| Formula | Space group | Functional | Remark | Result |
|---|---|---|---|---|
| ZrVFe | Imma | r2SCAN + SOC | - | orbital magnetic moment of zirconium with spins along the a axis 0.000 μ_B; orbital magnetic moment of vanadium with spins along c -0.022 μ_B |
| dinickel germanide (Ni2Ge) | P-62m | r²SCAN | - | volumetric mass density 9.00 g/cm^3; signed distance to the hull of all other phases (positive above) 6 meV/atom; cohesion energy 4.65 eV/atom; DOS(E_F) 0.32 per eV per atom |
| In4S3 | Pnnm | r2SCAN+rVV10 | - | energy above the convex hull 21 meV/atom; cohesion energy 3.42 eV/atom; volumetric mass density 5.20 g/cm^3 |
| BaBeSiO4 | Cm | r²SCAN | signs depend on the cell's orientation | piezoelectric modulus e11 0.63 C/m2; piezoelectric modulus e12 0.36 C/m2; piezoelectric modulus e13 -0.16 C/m2; piezoelectric modulus e15 0.24 C/m2; piezoelectric modulus e24 -0.86 C/m2; piezoelectric modulus e26 -0.64 C/m2 |
| NbNiCu | P-6m2 | r²SCAN | - | reflectance (λ = 450 nm) 65 %; reflectance (λ = 550 nm) 60 %; reflectance (λ = 633 nm) 54 %; reflectance (λ = 650 nm) 54 % |
| C10H17Cl4N3V | P-1 | r2SCAN+rVV10 | - | EFG tensor eigenvalue V_zz for V 5.72 ×10²¹ V/m²; η_Q(V) 0.84; V quadrupolar coupling constant C_Q (absolute value) 7.19 MHz; highest V NQR frequency 1.43 MHz |
| SrW2O6(110) surface | Pnma | r²SCAN | - | E_surf 1.13 J/m² |
| Ba2AuAl2 | C2/c | r²SCAN | - | volume-normalised absorption cross-section of a small spherical particle in water over 400–700 nm 19 μm²/μm³; volume-normalised absorption cross-section of a small spherical particle in water over 700–1350 nm 6.1 μm²/μm³ |
| Tl3WO7 | Cmcm | r²SCAN | - | real part of the dielectric constant at a wavelength of 633 nm 6.2; imaginary part of the dielectric constant at a wavelength of 633 nm 1.6 |
| U4RuPt | P1 | r²SCAN | - | per-atom electron population of the occupied U(6d) states 2.7; E_F-referenced center of mass of the occupied U 6d partial DOS -2.54 eV; per-atom electron population of the occupied U(5f) states 3.0; E_F-referenced center of mass of the occupied U 5f partial DOS -1.00 eV; per-atom electron population of the occupied Ru(4d) states 7.0; E_F-referenced center of mass of the occupied Ru 4d partial DOS -2.62 eV |
| Ni3FeSe4 | P-43m | r²SCAN | - | elastic shear modulus 19.6 GPa; tensile modulus 51.2 GPa; Poisson coefficient 0.31; volumetric mass density 5.86 g/cm^3; bulk modulus under hydrostatic loading 44.4 GPa; universal elastic anisotropy index 0.19 |
| CaMgPtSn | Amm2 | r²SCAN | - | N(E_F) with SOC 0.34 per eV per atom |